DFT results

| Compound | Symmetry | Theory | E_hull [meV per atom] | Crystal binding energy relative to isolated atoms [eV atom⁻¹] | D(EF) [per eV per atom] | γ_band [mJ/(mol K²)] | Crystal density [g/cm3] | Formation energy per atom including spin-orbit coupling [eV atom⁻¹] |
|---|---|---|---|---|---|---|---|---|
| PtOsSc2 | Fm-3m, No. 225 | r2SCAN | 44 | 6.38 | 0.21 | 2.00 | 11.7 | -0.892 |
| Bi2AlHf6 | P-62m, No. 189 | r2SCAN | 0.0 | 5.44 | 0.18 | 3.87 | 12.58 | -0.276 |